First-principles data

Within r²SCAN, Ni2In-type SrF2 (P63/mmc, No. 194) is found to have an energy separation ΔE to the next valence band of 0.44 eV. Within r²SCAN+rVV10, SbSiTe3 (R-3, No. 148) is found to have an energy separation ΔE to the next valence band of 0.94 eV. potassium sodium tungsten sulfide (KNaWS4) (P21/m, No. 11) was studied in r²SCAN+rVV10, where its energy separation ΔE to the next valence band equals 0.00 eV. Within r²SCAN+rVV10, zinc tin arsenide (ZnSnAs2) (P-4m2, No. 115) is found to have an energy separation ΔE to the next valence band of 0.00 eV. K4La3YS8 (R-3m) was studied in r²SCAN+rVV10, where its energy separation ΔE to the next valence band equals 0.00 eV. C12H15Br3 (P-1, No. 2) was studied in r²SCAN+rVV10, where its energy separation ΔE to the next valence band equals 0.19 eV. Within r²SCAN+rVV10, barium silver tin selenide (BaAg2SnSe4) (I222, No. 23) is found to have an energy separation ΔE to the next valence band of 1.76 eV. Within r²SCAN, GaP3O9 (Cc, No. 9) is found to have an energy separation ΔE to the next valence band of 0.04 eV. Within r²SCAN, yttrium scandium indium sulfide (Y2ScInS6) (R3, No. 146) is found to have an energy separation ΔE to the next valence band of 0.00 eV. Within r²SCAN+rVV10, C11H6ClO3P (P-1, No. 2) is found to have an energy separation ΔE to the next valence band of 0.00 eV. Within r²SCAN+rVV10, InGeF3 (Cm, No. 8) is found to have an energy separation ΔE to the next valence band of 2.19 eV. SrMg2Hf2O7 (I4/mmm) was studied in r²SCAN, where its energy separation ΔE to the next valence band equals 0.01 eV. Within r²SCAN, Cs2SO4 (Pnma, No. 62) is found to have an energy separation ΔE to the next valence band of 0.00 eV. AlPS4 (P222, No. 16) was studied in r²SCAN+rVV10, where its energy separation ΔE to the next valence band equals 0.69 eV. molybdenum nitride (MoN2) (P-6m2, No. 187) was studied in r²SCAN, where its energy separation ΔE to the next valence band equals 2.39 eV. Within r²SCAN+rVV10, C16H10O6 (P21/c, No. 14) is found to have an energy separation ΔE to the next valence band of 0.00 eV.